Simulation summary

ScRuGe (No. 189) by r2SCAN → modulus of rigidity 90.4 GPa, modulus of elasticity 228 GPa, Poisson's ratio (μ) 0.26, volumetric mass density 7.51 g/cm3, bulk modulus (K) 157 GPa, elastic anisotropy (universal index) 0.39
LaGdCu2O2S2 (No. 99) by r2SCAN → modulus of rigidity 40.8 GPa, modulus of elasticity 107 GPa, Poisson's ratio (μ) 0.31, volumetric mass density 6.66 g/cm3, bulk modulus (K) 92.0 GPa, elastic anisotropy (universal index) 0.60
Ca2Ir3Si5 (No. 15) by r2SCAN → modulus of rigidity 79.6 GPa, modulus of elasticity 203 GPa, Poisson's ratio (μ) 0.28, volumetric mass density 8.01 g/cm3, bulk modulus (K) 152 GPa, elastic anisotropy (universal index) 0.15
Sc5S7 (No. 12) by r2SCAN → modulus of rigidity 47 GPa, modulus of elasticity 121 GPa
NaI3O8 (No. 81) by r2SCAN → modulus of rigidity 12 GPa, modulus of elasticity 29 GPa
Y2Pd3Ag2 (No. 12) by r2SCAN → modulus of rigidity 36.5 GPa, modulus of elasticity 97.9 GPa, Poisson's ratio (μ) 0.34, volumetric mass density 8.92 g/cm3, bulk modulus (K) 102 GPa, elastic anisotropy (universal index) 1.1
Ti2NiPtCu2Al2 (No. 115) by r2SCAN → modulus of rigidity 59.2 GPa, modulus of elasticity 159 GPa, Poisson's ratio (μ) 0.35, volumetric mass density 8.10 g/cm3, bulk modulus (K) 172 GPa, elastic anisotropy (universal index) 3.0
Ta14WRu (Cmmm) by r2SCAN → modulus of rigidity 72.0 GPa, modulus of elasticity 194 GPa, Poisson's ratio (μ) 0.35, volumetric mass density 16.7 g/cm3, bulk modulus (K) 216 GPa, elastic anisotropy (universal index) 0.04
ScTi2Pt9 (No. 123) by r2SCAN → modulus of rigidity 112 GPa, modulus of elasticity 292 GPa, Poisson's ratio (μ) 0.30, volumetric mass density 17.2 g/cm3, bulk modulus (K) 244 GPa, elastic anisotropy (universal index) 0.37
Ba6Bi2Al12O27 (No. 146) by r2SCAN → modulus of rigidity 46.2 GPa, modulus of elasticity 118 GPa, Poisson's ratio (μ) 0.28, volumetric mass density 4.68 g/cm3, bulk modulus (K) 87.8 GPa, elastic anisotropy (universal index) 0.04
orthorhombic LuAP by r2SCAN+D4 → modulus of rigidity 131 GPa, modulus of elasticity 328 GPa
Pd2PtCu5 (I4/mmm) by r2SCAN → modulus of rigidity 53.5 GPa, modulus of elasticity 146 GPa, Poisson's ratio (μ) 0.37, volumetric mass density 11.7 g/cm3, bulk modulus (K) 181 GPa, elastic anisotropy (universal index) 3.0